With DFT-PBEsol, we obtain for monoclinic Ni5Pd4PtFe2 (Pm) (remark: another spin order may be lower) a magnetic moment of 10.75 μB per formula unit.
Calculations on triclinic PuTlGeO5 (P-1) with DFT-r2SCAN yield a magnetic moment of 3.00 μB per formula unit.
With DFT-r2SCAN, we obtain for hexagonal Cr3RbS3 (P63/m) a magnetic moment of 0.00 μB per formula unit.
Calculations on orthorhombic Ni4Sr3Li3N4 (Immm) with DFT-r2SCAN (remark: the magnetic order is undecided) yield a magnetic moment of 0.60 μB per formula unit.
With DFT-r2SCAN, we obtain for cubic Tc2La2O7 (Fd-3m) a magnetic moment of 0.00 μB per formula unit.
With DFT-PBE, we obtain for tetragonal Pt3CrGe (P4/nmm) a magnetic moment of 0.00 μB per formula unit.
Calculations on rhombohedral Mn2PbMgTe4 (R3m) with HLE17 (remark: not the ground state) yield a magnetic moment of 10.00 μB per formula unit.
Calculations on SrMn2Ge2 (Fmmm) with HSE03 (remark: another spin order may be lower) yield a magnetic moment of 8.14 μB per formula unit.
With DFT-PBEsol, we obtain for orthorhombic ZnGaFe (Pmmm) (remark: another spin order may be lower) a magnetic moment of 0.99 μB per formula unit.
Calculations on triclinic GaCu2Ba2F12 (P-1) with DFT-r2SCAN yield a magnetic moment of 0.00 μB per formula unit.
With optB88-vdW, we obtain for Co5Si3 (Cmmm) (remark: other calculations of this phase find no net moment) a magnetic moment of 0.65 μB per formula unit.
Calculations on MnFe (Pm-3m) with DFT-PBEsol (remark: other calculations of this phase find no net moment) yield a magnetic moment of 3.04 μB per formula unit.